DFT results

[r²SCAN+rVV10 with HSE06 band edges] tetragonal CsAgO (space group I4/mmm, No. 139), V_Ag defect: emission width at 300 K (electron capture at charge 0) = 0.36 eV
[r²SCAN+rVV10 with HSE06 band edges] monoclinic digallium tritelluride (space group Cc, No. 9), I_Te defect, site 4a at 0.13 0.42 0.36: emission width at 300 K (hole capture at charge 0) = 0.34 eV
[r²SCAN with HSE06 band edges] orthorhombic calcium zirconium oxide (space group Pnma, No. 62), Fe_Zr defect: emission width at 300 K (electron capture at charge 0) = 0.73 eV
[r²SCAN with HSE06 band edges] cubic Ba₂GaNbO₆ (space group Fm3̄m, No. 225), La_Ba defect (remark: further charges may be stable): emission width at 300 K (hole capture at charge 0) = 0.63 eV
[r²SCAN+rVV10 with HSE06 band edges] MgCdTe2 (space group I-42d), Mg vacancy (remark: further charges may be stable): emission width at 300 K (electron capture at charge -1) = 0.35 eV
[r²SCAN with HSE06 band edges] monoclinic Ag₄CdSi₂S₇ (space group Cc, No. 9), Co_Cd defect (remark: further charges may be stable): emission width at 300 K (hole capture at charge -1) = 0.31 eV
[r²SCAN with HSE06 band edges] cubic Zn₄P₆N₁₂S (space group I4̄3m, No. 217), S_Zn defect: emission width at 300 K (hole capture at charge -2) = 0.48 eV
[r²SCAN with HSE06 band edges] monoclinic Mg₆SeS₅ (space group C2/m, No. 12), V_S defect, site 4g at 0 0.33 0 (remark: further charges may be stable): emission width at 300 K (hole capture at charge +1) = 0.53 eV